Simulation summary

r²SCAN predicts that Na6Zn3As4O16 (I-43d, cubic) has an energy of formation of -1.74 eV per atom.
r2SCAN+rVV10 gives the zirconium diboride (10-11) (P6/mmm)/scandium oxysulfide (0001) (P63/mmc) interface a shortest distance across of 1.54 Å and an interface dipole of 0.744 eV.
r²SCAN predicts that Ga6AlN2As5 (Cm) has a hole mass (harmonic mean over directions) of 0.127 m_e.
HSE06 predicts that KNaCe2Se4 (P2/m) has a calculated least direct gap of 2.99 eV.
r2SCAN+rVV10 predicts that two-layer InOBr (remark: this method failed a lab check: normal stiffness) has a normal stiffness of 36.4 GPa/nm.
r²SCAN gives Zn2Cu3Ti4 (C2/m, monoclinic) an elastic constant (C46) of -6.3 GPa.
r²SCAN gives IrPtSrO6 (P312, trigonal) a nearest neighbours (Ir–O) of 1.94 Å, a nearest neighbours (Pt–O) of 2.00 Å and a nearest neighbours (Sr–O) of 2.51 Å.
HSE12s predicts that La2BiO2 (I4/mmm) (+3.38% shear strain between [001] and [100]) has a calculated band gap of 0.00 eV.